DFT results

RuIrW2 [#123] was studied in r2SCAN, where its unit-cell volume equals 59.53 Å³ and its number of atoms in the cell equals 4.
RuMoTaV [#99] was studied in SevenNet-l3i5 (machine-learned potential), where its volume of the unit cell (Z = 1) equals 61.78 Å³ and its volume per atom equals 15.45 Å³.
Within r2SCAN+rVV10, PbCsI3 [#11] is found to have a unit cell volume of 475.2 Å³ and a number of formula units Z of 2.
Within PET-OMat-S (machine-learned potential), Hf3Rh2In3 [P-62m] is found to have a conventional cell volume (Z = 1) of 159.4 Å³ and a volume per atom of 19.93 Å³.